Calculated properties

tetragonal Pb4SrSe5 (space group I4/m), temperature: 300 by Boltzmann equation in PBEsol => isotropic average of κ_ph at T = 300 K from the Peierls-Boltzmann equation at the PBEsol level 1.50 W m⁻¹ K⁻¹, phonon thermal conductivity κ_ph in the direction where it is lowest, from the Boltzmann equation with the PBEsol functional at 300 K 1.37 W m⁻¹ K⁻¹, κ_L,max/κ_L,min at 300 K from the PBEsol phonon BTE 1.28, PBEsol-BTE average phonon linewidth normalized by frequency at 300 K 5.55 %, coherence fraction κ_C/κ_L at 300 K (PBEsol, BTE) 16.15 %